Calculated properties

RbH2TeCl8 (P-1) by r²SCAN+rVV10 => ħω_p 1.15 eV, vF,rms 2.18 ×10⁵ m/s, ρλ 81.9 ×10⁻¹⁶ Ω m², minimum plasma frequency 0.08 eV, max. plasma freq. 1.98 eV, ρλ product along the best axis 27.5 ×10⁻¹⁶ Ω m²
KRb3Sr4Bi4 (I4mm), +1.2% biaxial strain in the (001) plane by DFT (PBEsol) => elastic strain energy 0.813 meV/atom, average in-plane stress (tensile positive) 0.231 GPa
BiIrSe (P213) by r²SCAN + spin-orbit coupling (remark: The undoped crystal's own electrons and holes change the coefficient by 10 μV/K or more up to 10¹⁸ per cm³ at 600 K and up to 10¹⁹ at 900 K, and the second set's often at heavier doping and lower temperature too. Those values hang on the gap, and on giving electrons and holes the same relaxation time. r2SCAN usually makes a gap too narrow. HSE06 gives these bands a gap of 1.00 eV) => 300 K conductivity-to-relaxation-time ratio (undoped) 1.8e-05 ×10¹⁸ per Ω m s, 600 K conductivity-to-relaxation-time ratio (undoped) 0.026 ×10¹⁸ per Ω m s, 900 K conductivity-to-relaxation-time ratio (undoped) 0.37 ×10¹⁸ per Ω m s
Ag1 Mg1 Se4 Zn2 (I-42m) by DFT (PBEsol) => minimum optical phonon frequency ω_min at the Γ point (imaginary modes negative) 51.40 cm⁻¹
ullmannite-type PdSbS (P213) by PBEsol + spin-orbit coupling => ΔSC 0.043 meV, London length λL 89 nm, coherence length 1100 nm, renormalized Sommerfeld coefficient γ0(1 + λep) 4.9 mJ/(K² mol of formula units), sum of the spin-up and spin-down DOS at the Fermi energy 0.50 per eV per atom, Drude plasma frequency 2.6 eV
Cd3 S2 Te2 Zn1 (P3m1), neutral Cd vacancy (site 3 of 3), 32-atom cell by DFT-LDA => calculated widest gap in the density of states around EF 0.370 eV, calculated highest occupied to lowest unoccupied eigenvalue gap 0.000 eV
UPtIn (P-62m), +1.5% biaxial strain in the (10-10) plane by DFT (PBEsol) => unit-cell edge length c 4.190 Å, calculated density 14.31 g/cm3, mean nearest-neighbour (NN) spacing 2.838 Å, minimum first-shell distance around U 2.991 Å, d_max from U to its first coordination shell 3.395 Å, out-of-plane strain normal to (10-10) -1.754 % [observed: unstrained UPtIn (Fe2P type, P-62m): c = 4.058 Å]
Ag1 Ir1 S2 (P6₃/mmc) by r²SCAN + spin-orbit coupling => hole-band spin splitting 0.00 meV, valence-band spin-splitting coefficient α 0.00 eV Å, conduction-electron spin splitting 0.00 meV, spin-splitting parameter α of the conduction band 0.00 eV Å
ScVMoO7 (Pnma) by r²SCAN+rVV10 => formation energy -2.70 eV atom⁻¹
Bi4HgS7 (Cm) by r²SCAN+rVV10 => mean atoms-in-molecules (AIM) basin volume for Bi 22.7 Å^3, mean atoms-in-molecules (AIM) basin volume for Hg 21.7 Å^3, mean atoms-in-molecules (AIM) basin volume for S 27.3 Å^3
Ba2RhPd3As4 (P-4m2) by r2SCAN meta-GGA => principal EFG component Vzz at the Ba site -1.72 ×10²¹ V/m², EFG asymmetry parameter η at the Ba site 0.32, Ba quadrupolar coupling constant CQ (absolute value) 9.81 MHz, highest Ba NQR frequency 4.99 MHz, principal EFG component Vzz at the Rh site 2.10 ×10²¹ V/m², EFG asymmetry parameter η at the Rh site 0.00
Bi1 Cu1 La2 S5 (Pnma), conduction-band electrons by HSE06 + spin-orbit coupling => Seebeck coefficient at 600 K and a carrier concentration of 1e+18 cm⁻³ -648 μV K⁻¹, Seebeck coefficient at 600 K and a carrier concentration of 1e+19 cm⁻³ -450 μV K⁻¹, Seebeck coefficient at 600 K and a carrier concentration of 1e+20 cm⁻³ -252 μV K⁻¹, Seebeck coefficient at 600 K and a carrier concentration of 1e+21 cm⁻³ -76 μV K⁻¹
C₁₄H₁₈F₄I₂N₂S₂ (P-1) by HSE06 hybrid DFT => calculated Eg (direct) 4.31 eV, calculated band gap in the presence of spin-orbit coupling 4.24 eV, calculated minimum direct band gap with spin-orbit coupling 4.32 eV
Ba1 H4 K1 Li1 (Cmcm) by r2SCAN meta-GGA => distance to the convex hull 34 meV/atom, E_coh per atom 2.47 eV atom⁻¹, calculated density 2.79 g/cm3
B1 Ga7 N8 (Cm), B vacancy by r²SCAN with HSE06 band edges => ZPL energy for electron capture by the -2 charge state 1.28 eV, lattice relaxation energy for electron capture by the -2 charge state 0.60 eV, mean phonon energy ħω for electron capture at q = -2 60 meV, Huang–Rhys factor S (lower bound, electron capture, q = -2) 10.1, classical CC-diagram barrier to nonradiative electron trapping by a defect of charge -2 0.19 eV, luminescence peak if a centre of charge -2 captures an electron radiatively 0.68 eV
Rh1 Zn3 (P6₃/mmc) by the learned potential PET-MAD, at its own relaxed structure and not DFT's => volume V after geometry optimisation with a machine-learned force field 14.86 Å3/atom, ML-potential energy of formation for structures optimised with the same potential -0.301 eV atom⁻¹, MLIP energy above competing phases (MLIP-relaxed structures) 99 meV/atom
chalcopyrite CdSnAs₂ (I-42d), conduction-band electrons by HSE06 + spin-orbit coupling => maximum power factor divided by relaxation time at 300 K 0.57 ×10¹⁰ W/(m K² s), maximum power factor divided by relaxation time at 600 K 1.7 ×10¹⁰ W/(m K² s), maximum power factor divided by relaxation time at 900 K 3.3 ×10¹⁰ W/(m K² s)
D1a WNi₄ by r2SCAN meta-GGA (remark: without LO-TO splitting) => top zone-centre optical mode 271 cm⁻¹
C₆H₁₀CuLi₂O₁₁ (P-1) by r²SCAN+rVV10 => principal EFG component Vzz at the Cu site -13.9 ×10²¹ V/m², EFG asymmetry parameter η at the Cu site 0.27, Cu quadrupolar coupling constant CQ (absolute value) 73.9 MHz, highest Cu NQR frequency 37.4 MHz
Ga1 Nb2 O8 Sc1 (P-1), 2 + 2 superlattice by HSE06 hybrid DFT => volume 11.1 Å3/atom
F3 Sn1 (Fm-3m) by HSE06 hybrid DFT => calculated Eg (direct) 4.70 eV, calculated band gap in the presence of spin-orbit coupling 4.12 eV, calculated minimum direct band gap with spin-orbit coupling 4.68 eV
Co1 In1 Ni1 Zr1 (F-43m) by r2SCAN meta-GGA => density of states at the Fermi level 0.21 per eV per atom
Al3 Au1 Ce1 (I4mm) by r2SCAN meta-GGA => N(EF) with SOC 0.77 per eV per atom
PuTe (Fm-3m), (110) surface, 10.9 Å film by DFT (PBEsol) => electron work function 3.12 eV